Q: What does r2SCAN+D3(BJ) give for a neutral As vacancy defect (VAs) (next to 2 Al and 2 In) in orthorhombic In$_{3}$Al$_{2}$P$_{2}$As$_{3}$ (space group Imm2) (relative to the pure elements, supercell of 30 atoms) (remark: doubtful: it includes the strain energy of another functional's geometry)?
A: The defect formation energy is 3.64 eV.

Task: estimate the r2SCAN result for a neutral Se vacancy in CuSe (space group Cmcm) (site 8f at 0 0.49 0.57, Se-rich).
Answer: defect formation energy 1.66 eV

Q: What does r2SCAN+rVV10 give for a neutral Cd vacancy in MgHgCd2Se4 (space group I-42m) (Cd-rich)?
A: The defect formation energy is 3.68 eV.

Q: What does PBEsol give for a neutral Ga vacancy (6-fold site) in SrZn3Ga9 (space group P-1) (26-atom cell, from the pure elements)?
A: The defect formation energy is 0.32 eV.

Task: estimate the SevenNet-0 (machine-learned potential) result for a neutral S vacancy in NiCr2S4 (space group Fd-3m) (28-atom cell, from the pure elements).
Answer: defect formation energy 2.03 eV

Q: What does r2SCAN give for a neutral O vacancy defect (VO) in pyrochlore gadolinium stannate (at the O-rich extreme)?
A: The defect formation energy is 4.38 eV.

Task: estimate the r2SCAN+SOC result for a neutral Zn vacancy in Ta4Ru5Zn (space group P4/mmm) (40-atom cell, from the pure elements) (remark: doubtful: it includes the strain energy of another functional's geometry).
Answer: defect formation energy 1.88 eV

Q: What does r2SCAN give for a neutral O vacancy in ilmenite-type ZnGeO3 (space group R-3) (O-rich)?
A: The defect formation energy is 4.87 eV.

Q: What does r2SCAN give for a neutral Na vacancy defect (VNa) in perovskite NaOsO$_{3}$ (at the Na-rich extreme)?
A: The defect formation energy is 3.21 eV.

Task: estimate the PET-OMat-S (machine-learned potential) result for a neutral Al vacancy defect (VAl) (site 1 of 3) in rhombohedral InAl$_{3}$P$_{4}$ (space group R3m) (relative to the pure elements, supercell of 32 atoms).
Answer: defect formation energy 4.62 eV

Task: estimate the r2SCAN result for a neutral O vacancy in alpha-quartz GeO2 (space group P3121) (O-rich).
Answer: defect formation energy 3.34 eV

Task: estimate the TM result for a neutral Sb-on-Ga antisite (site 5 of 5) in InGa5AsSb5 (space group P3m1) (36-atom cell, from the pure elements) (remark: doubtful: it includes the strain energy of another functional's geometry).
Answer: defect formation energy 1.69 eV

Q: What does LDA give for a neutral Nb-on-W antisite defect (NbW) (next to 2 Nb and 6 W) in monoclinic NbW$_{5}$Mo$_{2}$ (space group C2/m) (relative to the pure elements, supercell of 24 atoms) (remark: doubtful: it includes the strain energy of another functional's geometry)?
A: The defect formation energy is -0.26 eV.

Q: What does r2SCAN give for a neutral Ga interstitial in Ga6NAs4Sb (space group Cm) (36-atom cell, from the pure elements)?
A: The defect formation energy is 0.61 eV.

Task: estimate the r2SCAN+SOC result for a neutral C-on-Se antisite defect (CSe) in rhombohedral Y$_{8}$CTe$_{4}$Se$_{3}$ (space group R$\bar{3}$m) (relative to the pure elements, supercell of 32 atoms) (remark: doubtful: it includes the strain energy of another functional's geometry).
Answer: defect formation energy 2.57 eV

Q: What does r2SCAN give for a neutral Ta vacancy in alpha-Ta5Si3 (space group I4/mcm) (site 4b at 0 0.5 0.25, Ta-rich)?
A: The defect formation energy is 2.45 eV.